First-principles data

Within DFT (PBEsol), hexagonal K2Se (potassium selenide) [P63/mmc, hexagonal] is found to have a volume of the conventional unit cell (6 atoms) of 184.5 Å³.
hexagonal Bi2 K3 Rb3 [P-6m2, hexagonal] was studied in MACE-MPA-0 (machine-learned potential), where its cell volume equals 398.1 Å³ and its number of atoms in the cell equals 8.
rhombohedral KBr3 (potassium tribromide) [R-3m, rhombohedral] was studied in WC, where its volume of the conventional unit cell (hexagonal axes, 12 atoms) equals 527.7 Å³.
Within r2SCAN meta-GGA, tetragonal Cu2 Hf1 Si2 [I4/mmm, tetragonal] is found to have a volume of the conventional unit cell of 139.9 Å³, a number of formula units Z of 2 and a volume per atom of 13.99 Å³.